Computed values

* ordered TlSn0.5Ge0.5Cl3 (P4/mmm, no. 123): DFT (PBEsol) cell volume 298.6 Å³, number of atoms in the cell 10
* RbZn2(HPO4)(PO4) (P-1, no. 2): r2SCAN meta-GGA conventional cell volume 415.5 Å³, number of formula units Z 2
* Cs2PtI6 (Fm-3m, no. 225): DFT (PBE) volume of the unit cell (36 atoms) 1630 Å³
* MgSc2Ta (Cmmm): HSE06 hybrid DFT unit cell volume (8 atoms) 177.1 Å³
* AgBiS2 (R-3m, no. 166): r2SCAN+D4 unit-cell volume (hexagonal axes, 12 atoms) 263.0 Å³
* RbCuHfS3 (Cmcm, no. 63): r2SCAN meta-GGA volume of the conventional unit cell 537.8 Å³, number of atoms in the cell 24
* TlTmCdCl6 (P-31c, no. 163): r2SCAN+rVV10 unit cell volume 537.3 Å³, number of formula units Z 2
* In4PAs3 (P3m1): DFT-LDA cell volume 215.6 Å³, number of formula units Z 1